Computed values

Q: What does r2SCAN+U give for rhombohedral Ag2MnB2O6 [No. 148] (T/K = 600)?
A: The median velocity of phonons carrying heat along the worst-conducting direction is 2.4 km/s and the median τ of heat-carrying phonons along the direction of lowest κ is 3.4 ps.

Q: What does r2SCAN+rVV10 give for tetragonal Sn2PuSb [No. 123]?
A: The spectral reflectance R(λ) at 450 nm is 60 %, the spectral reflectance R(λ) at 550 nm is 67 %, the spectral reflectance R(λ) at 633 nm is 70 % and the spectral reflectance R(λ) at 650 nm is 71 %.

Task: estimate the r2SCAN + spin-orbit coupling result for hexagonal ScFeO3 [No. 194].
Answer: magnetic anisotropy energy density 0.97 MJ/m³ and magneto-crystalline anisotropy energy E_MCA 0.34 meV per magnetic atom

Q: What does DFT-r2SCAN give for zinc aluminate spinel?
A: The Fröhlich effective mass for holes is 2.2 m_0 and the Frohlich mass (electron) is 0.38 m_0.

Task: estimate the HSE06, without spin-orbit coupling result for orthorhombic ThPr2S5 [No. 62] (remark: 4f levels left out).
Answer: calculated photodiode band gap 2.22 eV

Task: estimate the DFT-r2SCAN result for orthorhombic Al3NdSrO7 [No. 35].
Answer: splitting of the top two valence bands 0.05 eV

Q: What does DFT-r2SCAN give for the (110) surface of orthorhombic BaTa2O6 (barium metatantalate) [No. 55] (terminated by a half-occupied layer of Ba, with O beneath, from the bulk band edges)?
A: The surface ionisation energy is 4.67 eV.

Q: What does r2SCAN+rVV10 give for rhombohedral ordered Sr0.375Ca0.625Te [No. 166] (remark: without LO-TO splitting)?
A: The top zone-centre optical mode is 205 cm^-1.